Formula & Space group & System & Method & Result \\
\hline
SnGeO$_{3}$ (0001) surface & P$\bar{3}$1c & - & HSE06, with the vacuum from r2SCAN+rVV10 & surface ionisation potential at the HSE06 level 4.96 eV; EA (HSE06, most stable surface) 2.46 eV \\
Hf$_{2}$Br$_{6}$Cl (001) surface & P$\bar{1}$ & against: TiO2 & HSE06, with the vacuum from r2SCAN+rVV10 & surface ionisation potential at the HSE06 level 5.06 eV; surface HSE06 electron affinity 3.94 eV \\
GaBa$_{2}$SbO$_{6}$ (100) surface & Fm$\bar{3}$m & against: water & HSE06, with the vacuum from r2SCAN+rVV10 & surface ionisation potential at the HSE06 level 5.81 eV; surface HSE06 electron affinity 3.55 eV \\
AlScLa$_{2}$O$_{6}$ (11$\bar{2}$0) surface & R$\bar{3}$ & against: InP & HSE06, with the vacuum from r2SCAN & surface ionisation potential at the HSE06 level 7.10 eV; surface HSE06 electron affinity 1.04 eV \\